Calculations on phosphoric acid (P21/c, #14) with HSE06+D3 yield a computed band gap of 8.00 eV.